First-principles data

r²SCAN+rVV10 run on Bi₂Pb₃S₆ (space group R-3m), with the lattice vectors of Pb₃Bi₂Se₆ finished: average nearest-neighbor distance = 2.907 Å, mean first-shell distance ⟨R⟩ for the S site = 2.958 Å
r2SCAN run on lacunar spinel GaSe₈V₄(001) (space group F-43m), 15.1 Å thick finished: average nearest-neighbor distance = 2.414 Å, slab thickness between the outermost nuclei = 13.12 Å, shortest interatomic distance = 2.329 Å
r2SCAN run on InRu₂Ta(110) (space group P4/mmm), 6.7 Å thick finished: average nearest-neighbor distance = 2.647 Å, slab thickness between the outermost nuclei = 5.207 Å, shortest interatomic distance = 2.586 Å
r2SCAN run on BCo₆Hf₂(111) (space group Fm-3m), 8.6 Å thick finished: average nearest-neighbor distance = 2.096 Å, slab thickness between the outermost nuclei = 6.605 Å, shortest interatomic distance = 1.938 Å
r2SCAN run on VIr3 (space group Pm-3m), on the lattice of TiIr3 finished: average nearest-neighbor distance = 2.723 Å, mean bond length between the V site and its 12 nearest neighbours = 2.723 Å
r2SCAN run on HgIn4As4Se (space group R3m), (11-20) surface, 6.5 Å film finished: average nearest-neighbor distance = 2.605 Å, slab thickness between the outermost nuclei = 4.836 Å, shortest interatomic distance = 2.540 Å
r2SCAN run on In₄P₃Sb (space group Pmm2), with the lattice vectors of In₄As₃Sb finished: average nearest-neighbor distance = 2.659 Å, mean bond length between the P site and its 4 nearest neighbours = 2.648 Å
PBEsol run on ZnWO4, (001) film, about 8 Å thick ({101} on the underlying tetragonal axes), with S for the outermost O finished: average nearest-neighbor distance = 1.943 Å, separation of the outermost nuclei along the surface normal = 8.684 Å, separation between a replacement atom and the closest atom in the rest of the thin film = 2.217 Å
r2SCAN run on Be3HgTe4 (space group P-43m), +3% biaxial strain in the (110) plane, other dimensions held finished: average nearest-neighbor distance = 2.561 Å, min. Hg–1NN distance = 2.797 Å, longest Hg bond length in the first coordination shell = 2.797 Å
r2SCAN run on Cl₅Fr₂OW (space group I4mm), (001) in-plane biaxial strain of +3%, no out-of-plane cell relaxation finished: average nearest-neighbor distance = 2.562 Å
r2SCAN run on BrClH₂O₂PbSr (space group Cm), +3% strain along [100], no Poisson relaxation finished: average nearest-neighbor distance = 1.795 Å, min. Sr–1NN distance = 2.493 Å, longest Sr bond length in the first coordination shell = 2.571 Å
r2SCAN run on Hf₂N₅NbTi₂ (space group R-3m), (0001) in-plane biaxial strain of +2.4%, no out-of-plane cell relaxation finished: average nearest-neighbor distance = 2.213 Å, min. N–1NN distance = 2.158 Å, longest N bond length in the first coordination shell = 2.290 Å